B2 PrHg(110) on cubic SiGe(110) by r2SCAN+rVV10 with HSE06 band edges (remark: this method failed a lab check: a barrier's change between two metals on one substrate; 4f levels left out) -> electron barrier 0.68 eV, hole barrier 0.33 eV
Sn6SiC [P3m1], -0.75% equibiaxial strain in (0001) by GFN1-xTB (tight binding) -> lowest optical phonon at the zone centre (negative if imaginary) -37.02 cm⁻¹
Ba3Pt8Ag [R3m] by r2SCAN meta-GGA -> unscreened plasma energy of free electrons 3.93 eV, least unscreened plasma energy over polarisations 3.85 eV, lowest plasmon 11.48 eV, sunlight absorbed by an opaque piece 45 %, daylight through a 10 nm film 23 %, width of hyperbolic range 0.00 eV
PtPdSe3S [P-1], P-1 order with 42% unlike pairs by MACE-MPA-0 (machine-learned potential) (remark: doubtful: it includes the strain energy of another functional's geometry) -> formation energy -0.3 eV per atom
PtAu [Pmmn] by HSE06 hybrid DFT -> theoretical band gap 0.0 eV; vs measured: Au0.5Pt0.5 (alloy): band gap = 0 eV (metallic, no gap)
Co2Pd2O7 [Fd-3m], at 300 K by r2SCAN+U (remark: metallic, and in good metals electrons carry most of the heat; the lattice part leaves out scattering by electrons, so may be too high) -> lattice thermal conductivity 6.9 W/(m K), isotopically pure lattice thermal conductivity 6.9 W/(m K), lattice thermal conductivity in 100 nm grains 5.0 W/(m K), lattice thermal diffusivity 2.2 mm²/s, isochoric heat capacity 3.08 MJ/(m³ K), heat capacity weighted anharmonic linewidth percent of frequency 2.6
La3CoGaS7 [P63], (11-20) surface, terminated by half a layer of S, with half a layer of Co2Ga2S2, half a layer of S, La, 2 S, S, LaS, La, La, LaS, S, 2 S, La and 2 S beneath, from the bulk band edges by r2SCAN meta-GGA -> surface electron affinity 4.5 eV
GaSe/SnS heterobilayer by r2SCAN+rVV10 with HSE06 band edges -> electron barrier from the lower sheet into the upper -0.411 eV
Mg4SeO3 [Pm-3m] by ωB97X -> median energy of the optical transitions 15.16 eV
BaIn2B2O7 [Cmcm] by DFT-LDA -> theoretical band gap 2.7 eV
BaCaSi4 [I-4m2] by r2SCAN meta-GGA -> resistivity from phonons at 300 K (in the basal plane) 32.10 μΩ cm, resistivity from phonons at 300 K (along c) 69.70 μΩ cm, electron-phonon coupling constant λ 0.436, electrons' mean free path at 300 K 6.737 nm
CrRhAs [P-62m], (11-21) surface, terminated by 2 As, with 2 Cr beneath and, on the other side, RhAs-terminated, with Cr beneath by r2SCAN meta-GGA -> mean surface energy 1.30 J/m², mean tensile surface stress averaged over directions 1.9 N/m
Li2TlMgSbSe4 [P3m1] by r2SCAN+rVV10 -> magnetic moment 0.0 μB per atom
GaBF4 [I-42m] by r2SCAN meta-GGA -> electrons per atom (filled shells, F 2p) 5.5, band centre from the valence band top (filled shells, F 2p) -4.13 eV
AgAlZrTe4 [I-4] by DFT (PBEsol) -> formation energy -0.3 eV per atom
Sr2La4As3N2 [I4/mmm] by r2SCAN+rVV10 -> bulk modulus 66 GPa
Co2PtNiN [P4/mmm], at 10 GPa by r2SCAN meta-GGA -> density of states within about 0.2 eV of the Fermi level 0.898 states/eV per atom, spin polarisation near the Fermi level -77.13 %, shear modulus (Hill average) 104.4 GPa, Young's modulus (Hill average) 278.4 GPa, elastic constant C11 468.8 GPa, elastic constant C12 205.6 GPa
Ba3Al2Si2 [Immm] by r2SCAN meta-GGA -> rms displacement at 298 K (Si, a) 0.091 Å, rms displacement at 298 K (Si, b) 0.122 Å, rms displacement at 298 K (Si, c) 0.104 Å
BaTaSbO6 [P-31c] by r2SCAN meta-GGA -> hole Frohlich coupling 4.43, hole polaron binding 262 meV, mean longitudinal polar phonon 55 meV
EuMg2Cu9 [P63/mmc] by r2SCAN meta-GGA -> resistivity times mean free path along worst axis 23.8 ×10⁻¹⁶ Ω m²
ZrCuZn [P-62m] by r2SCAN meta-GGA -> states at the Fermi level per eV per atom of its element (Zr 4d) 1.46, states at the Fermi level per eV per atom of its element (Cu 3d) 0.16, states at the Fermi level per eV per atom of its element (Zn 3d) 0.014
CoIr7 [Fm-3m] by r2SCAN meta-GGA -> magnetic moment 0.4 μB per atom
RbCl (rubidium chloride) [R3m], S_Cl (site 2 of 2), S doping level: 25% by DFT (PBEsol) (remark: doubtful: differences from other cells or methods may come from unequal k-meshes, smearings or other settings) -> largest spin moment on one atom 0.928 μB
C13H14BrNO4 [C2] by r2SCAN+rVV10 shifted to the HSE06 gap -> refractive index at long wavelengths 1.71, electronic permittivity 2.91, refractive index at 589 nm 1.74, birefringence at long wavelengths 0.143, birefringence at 589 nm 0.163, Abbe number 29